Crystal; Space group; Functional; Birefringence (extraordinary less ordinary index)
Na8SeS3; Pm-3m, #221; DFT-PBEsol; 0.000